Simulation summary

1. WCu5 (R32), on the lattice of WPt5: DFT-HSE06 magnetic moment per atom 0.37 μB/atom
2. PbTa2V2O11 (R-3m), electrons: r2SCAN with spin–orbit coupling thermoelectric power at 300 K and a carrier density of 1e+18 cm⁻³ -523 μV/K, thermoelectric power at 300 K and a carrier density of 1e+19 cm⁻³ -328 μV/K, thermoelectric power at 300 K and a carrier density of 1e+20 cm⁻³ -154 μV/K, thermoelectric power at 300 K and a carrier density of 1e+21 cm⁻³ -86 μV/K
3. YMg5Pd6 (P2/m): DFT-r2SCAN shear modulus G 23.8 GPa, Young's modulus 66.1 GPa, Poisson ratio 0.39, density 7.00 g/cm3, bulk modulus 99.2 GPa, Ranganathan–Ostoja-Starzewski anisotropy index 6.3
4. trigonal Fe(CO₃)₂ (P3̄, no. 147): r2SCAN+U+rVV10 Bader partial charge averaged over Fe sites 2.05 e, Bader partial charge averaged over C sites 2.43 e, Bader partial charge averaged over O sites -1.15 e
5. trigonal KTlZn₂P₂ (P3̄m1, no. 164): r2SCAN-L harmonic average of the effective mass of holes over crystal directions 0.224 m₀
6. orthorhombic MgRuZn₄ (Immm, no. 71): DFT-r2SCAN unscreened intraband plasma energy 4.25 eV, lowest principal unscreened plasma frequency 3.02 eV, lowest plasmon frequency 14.31 eV, solar absorptance of an opaque sample 49 %, visible light transmittance of a 10 nm film 24 %, hyperbolic bandwidth 0.00 eV
7. orthorhombic Ta₃Ti₂W₃ (Immm, no. 71), under uniaxial strain of -1.6% in the [001] direction: DFT-r2SCAN maximum first-shell bond length around tungsten 2.801 Å, strain averaged over the two transverse directions 0.558 %
8. monoclinic TiSn₉O₂₀ (C2/m, no. 12), p-type conduction: HSE06 with spin–orbit coupling highest power factor normalised by the relaxation time at 300 K 4.7 ×10¹⁰ W/(m K² s), highest power factor normalised by the relaxation time at 600 K 11 ×10¹⁰ W/(m K² s), highest power factor normalised by the relaxation time at 900 K 14 ×10¹⁰ W/(m K² s)
9. hexagonal Ho₅Si₃C (P6₃/mcm, no. 193): DFT-r2SCAN ρλ product along the least favorable axis 56.7 ×10⁻¹⁶ Ω m²
10. triclinic KCoCrF₆ (P1̄, no. 2): r2SCAN+U nearest-neighbour bond length d(Cr–F) 1.90 Å, nearest-neighbour bond length d(Co–F) 1.98 Å, nearest-neighbour bond length d(K–F) 2.69 Å
11. Cmcm CaPtO₃(011)/I4̄2d CuAlTe₂(001) interface: r2SCAN+rVV10 W_sep 1.98 J m⁻², closest atomic contact across the interface 1.78 Å, interface dipole 0.974 eV
12. Bi2Zr2O7 (Fd-3m): DFT-r2SCAN E_f -2.55 eV/atom